Within DFT-r2SCAN, Fe1 Ni1 Sb2 Zr2 (space group #160) (at T = 600 K) is found to have a lattice thermal conductivity κL of 7.8 W/mK, an isotopically pure lattice thermal conductivity of 7.9 W/mK, a phonon thermal conductivity for a grain size of 100 nm of 6.0 W/mK, a lattice thermal diffusivity αL of 3.6 mm²/s, a volumetric specific heat at constant volume of 2.16 MJ/(m³ K) and a heat-capacity-weighted anharmonic phonon linewidth as a percentage of frequency of 1.1.
Within MACE-MPA-0 (machine-learned potential), Ir3 O8 Ru1 (space group #71) is found to have a Voigt–Reuss–Hill shear modulus of 83.72 GPa, a Young's modulus (Voigt–Reuss–Hill average) of 226.5 GPa, a mixing energy relative to RuO₂ and IrO₂ in the P42/mnm structure of -6.675 meV per atom, an isotropic Poisson ratio (VRH) of 0.352, a polycrystalline longitudinal elastic wave velocity vl of 6.037 km s⁻¹ and a polycrystalline shear wave velocity of 2.881 km s⁻¹.
PtInGe (space group P4/nmm) was studied in DFT-r2SCAN, where its G equals 29 GPa and its Young's modulus equals 80 GPa.
Within DFT-r2SCAN, As12 Co4 Sr1 (space group #204) is found to have a ηQ(As) of 0.49, an absolute value of eQV_zz/h at the arsenic nucleus of 92.2 MHz and a highest-frequency As NQR line of 47.9 MHz.
F5 Na1 Tc1 (space group #15) was studied in DFT-r2SCAN, where its net magnetic moment μ equals 0.00 μB/atom.
Within DFT-r2SCAN, Ca7 F1 Nb1 O17 Si4 (space group #7) (remark: signs depend on the cell's orientation) is found to have an optical-phonon contribution to the Pockels tensor element r51 of 1.06 pm/V, an optical-phonon contribution to the Pockels tensor element r11 of -0.84 pm/V, an optical-phonon contribution to the Pockels tensor element r31 of -0.58 pm/V, an optical-phonon contribution to the Pockels tensor element r53 of -0.25 pm/V, an optical-phonon contribution to the Pockels tensor element r21 of -0.19 pm/V and an optical-phonon contribution to the Pockels tensor element r23 of -0.31 pm/V.
Os3 Si5 Tb2 (space group #128) was studied in DFT-r2SCAN, where its average QTAIM charge of Tb equals 1.57 e, its average QTAIM charge of Os equals -1.48 e and its average QTAIM charge of Si equals 0.26 e.
Within DFT-r2SCAN, Cu5 Mg6 Pt1 (space group #65) is found to have a Pt-5d N(EF) per eV per Pt atom of 0.17 and a Cu-3d N(EF) per eV per Cu atom of 0.060.
Ca1 O12 Sn4 Sr3 (space group #6) was studied in DFT-r2SCAN, where its powder d_eff equals 0.36 pm/V, its maximum second-order NLO coefficient d for co-polarized fundamental and SH waves equals 0.51 pm/V and its Miller's delta equals 0.014 pm/V.
Within r²SCAN+rVV10, LiPb2BrCl4 (space group C2/m) is found to have a zz component of the Li electric-field-gradient tensor in its principal axis system of 0.061 ×10²¹ V/m², a ηQ(Li) of 0.66, an absolute value of eQV_zz/h at the lithium nucleus of 0.059 MHz, a highest-frequency Li NQR line of 0.032 MHz, a zz component of the Pb electric-field-gradient tensor in its principal axis system of 14.5 ×10²¹ V/m² and a ηQ(Pb) of 0.17.
Bi1 O1 S2 Sb1 (space group #36) was studied in DFT-r2SCAN, where its length of lattice vector a equals 3.819 Å, its unit cell dimension b equals 16.52 Å, its c-axis lattice parameter equals 7.074 Å, its theoretical density equals 6.114 g cm⁻³ and its mean nearest-neighbor separation equals 2.386 Å.
InGaSe3 (space group Cm) (wavelength: 850, thickness: 800, diameter: 10, bias: 2.8, gap: HSE06, bands: hse06) was studied in AMSET (on HSE06's bands), where its photodiode electron mobility μn equals 234.2 cm² V⁻¹ s⁻¹ and its hole mobility in the photodiode equals 18.2 cm² V⁻¹ s⁻¹.
MnInPaO6 (space group P312) was studied in r²SCAN+U, where its net magnetic moment μ equals 0.00 μB/atom.
Fm-3m LaP(100) on P63mc CdSe(10-10) was studied in r²SCAN+rVV10, where its separation work equals 0.73 J/m², its shortest nearest-neighbor distance across the interface equals 2.60 Å and its potential step due to the interface dipole equals -1.33 eV.
GaN covered by Al₀.₉Sn₀.₁O₀.₉₄N₀.₄ was studied in r²SCAN with hybrid band edges (remark: a learned potential made the glass; this method failed a lab check: barrier for electrons), where its conduction-band offset ΔEc (Al₀.₉Sn₀.₁O₀.₉₄N₀.₄ relative to GaN) equals 0.675 eV.
Within M11, C6 Cd1 Cs2 Fe1 N6 (space group #225) is found to have a theoretical direct band gap of 10.22 eV.
Ag1 Pd8 Y3 (space group #160) was studied in DFT-r2SCAN, where its 4d-projected electron count per Y site in the occupied bands equals 1.9, its normalized first moment of the occupied Y 4d projected density of states about EF equals -2.65 eV, its 4d-projected electron count per Pd site in the occupied bands equals 9.3, its normalized first moment of the occupied Pd 4d projected density of states about EF equals -2.94 eV, its 4d-projected electron count per Ag site in the occupied bands equals 9.8 and its normalized first moment of the occupied Ag 4d projected density of states about EF equals -4.56 eV.
Ce1 O6 Sr2 Zr1 (space group #14) was studied in r²SCAN shifted to the HSE06 gap, where its long-wavelength refractive index equals 1.99, its high-frequency relative permittivity equals 3.96, its index of refraction at 589 nm equals 2.04, its birefringence Δn at long wavelengths equals 0.014, its Δn at 589 nm equals 0.015 and its νd equals 30.
Within r²SCAN+U, Pb2AcFeO6 (space group R3) is found to have a formation enthalpy of -1.86 eV per atom.
O9 Sr1 V4 (space group #85) (at T = 600 K) was studied in r²SCAN+U, where its phonon frequency below which 50% of the heat is carried equals 60 1/cm and its phonon frequency below which 90% of the heat is carried equals 357 1/cm.
Within DFT-r2SCAN, Co1 Cu5 Sc6 (space group #71) is found to have a Sc-3d N(EF) per eV per Sc atom of 0.72, a Co-3d N(EF) per eV per Co atom of 0.36 and a Cu-3d N(EF) per eV per Cu atom of 0.11.
Within DFT-r2SCAN, Ag1 Al1 Sn1 (space group #11) is found to have a shortest Ag–Al bond length of 2.71 Å and a minimum Sn–Sn interatomic distance of 3.02 Å.
Within DFT-r2SCAN, B8 Ca1 O16 Sr3 (space group #3) is found to have a formation enthalpy of -2.91 eV per atom.
O2 Pt1 Rb2 (space group #71) was studied in DFT-r2SCAN, where its K0 equals 63 GPa.
Within r²SCAN+U, As3 Co2 Na1 O10 (space group #2) is found to have a splitting between the top valence band and the next same-spin band of 0.05 eV.
Ag3 Au1 Se2 (space group #155) was studied in r²SCAN shifted to the HSE06 gap, where its theoretical onset energy in excess of the band gap Eg equals 0.61 eV, its direct absorption edge (α = 10 μm⁻¹) equals 1.89 eV, its absorption coefficient at 589 nm from direct transitions equals 15 per μm and its theoretical maximum power conversion efficiency of a 0.5 μm thick solar cell from direct absorption equals 11.5 %.
Within optB88-vdW, a substitutional silicon impurity at the arsenic site in Al1 As1 B3 P3 (space group #6) (1 of 8 replaced) (remark: doubtful: it includes the strain energy of another functional's geometry) is found to have an energy of substitution of 0.69 eV.
Within r²SCAN+rVV10, K2Cd3SnP4 (space group Cm) is found to have a 5p-projected electron count per Sn site in the occupied bands of 2.3, a 3p-projected electron count per P site in the occupied bands of 4.4 and a normalized first moment of the occupied P 3p projected density of states about EF of -2.32 eV.
Pd3AuSn2 (space group Pmc21) was studied in DFT-r2SCAN, where its average atomic basin volume of palladium from Bader analysis equals 17.4 Å^3, its average atomic basin volume of gold from Bader analysis equals 19.5 Å^3 and its average atomic basin volume of tin from Bader analysis equals 16.5 Å^3.
Within DFT-r2SCAN, Ag1 S4 Y5 (space group #12) is found to have a Fermi-level density of states of 0.48 per eV per atom.
Within DFT-r2SCAN, Cl6 Cs2 Ta1 (space group #225) (remark: the magnetic order is undecided) is found to have a maximum magnetic moment on an individual atom of 0.55 μ_B, a saturation magnetic polarisation Js of 0.04 T and an energy of the lowest non-ferromagnetic order relative to the ferromagnetic state of 1 meV per magnetic atom.
Within r²SCAN+U, F8 Pu2 Y1 (space group #12) is found to have a plasma frequency of 0.54 eV, a root mean square (RMS) electron velocity on the Fermi surface of 0.54 ×10⁵ m/s, an interconnect figure of merit ρλ of 94.2 ×10⁻¹⁶ Ω m², a lowest plasma frequency ωp of 0.04 eV, a maximum plasma frequency of 0.92 eV and a ρλ product along the best axis of 32.5 ×10⁻¹⁶ Ω m².